Simulation summary

When Li$_3$Co$_2$(PO$_4$)(P$_2$O$_7$) [P1] (element: Li) is calculated with r2SCAN+U, the average binding energy of the Li atoms is 4.80 eV/atom, the mean deinsertion voltage from the starting composition to the Li-free host is 4.80 V, the ΔV/V$_0$ on Li insertion (V$_0$ = volume of the Li-free host) is 1.2 %, the ΔE vs. competing phases (all Li extracted) is 117 meV atom⁻¹ and the gravimetric energy density as a cathode for Li-ion batteries is 947 Wh/kg.